{"compound": "ZrHO", "space_group": "F-43m", "method": "MACE-MPA-0 (machine-learned potential)", "volume of the conventional unit cell [Å³]": 123.9, "number of atoms in the cell": 12}
{"compound": "ErPtBi", "space_group": "F-43m", "method": "SOGGA11", "volume of the conventional unit cell (12 atoms) [Å³]": 304.6}
{"compound": "ZrSnS3", "space_group": "Pnma", "method": "rev-vdW-DF2", "volume of the conventional unit cell (Z = 4) [Å³]": 475.6, "volume per atom [Å³]": 23.78}
{"compound": "klockmannite CuSe", "space_group": "P63/mmc", "method": "B3LYP", "volume of the conventional unit cell (Z = 6) [Å³]": 258.0}
{"compound": "InAlO3", "space_group": "P63/mmc", "method": "PET-OMAD-S (machine-learned potential)", "volume of the conventional unit cell [Å³]": 109.4, "number of atoms in the cell": 10}
{"compound": "BaHgO2", "space_group": "R-3m", "method": "r2SCANh", "volume of the conventional unit cell (hexagonal axes) [Å³]": 284.8, "number of atoms in the cell": 12}
{"compound": "KLaTi2O6", "space_group": "P4/mmm", "method": "PET-MAD-S 1.6 (machine-learned potential)", "volume of the conventional unit cell [Å³]": 119.1, "number of atoms in the cell": 10, "volume per atom [Å³]": 11.91}
{"compound": "Hg2SeTe", "space_group": "R3m", "method": "Stillinger-Weber (force field)", "volume of the conventional unit cell (hexagonal axes) [Å³]": 370.0, "number of formula units Z": 3}